According to HSE06, monoclinic Zn2AgMgSe4 (C2) (remark: doubtful: it includes the strain energy of another functional's geometry) has a relative energy vs. I-42m ordering of 0.578 meV/atom.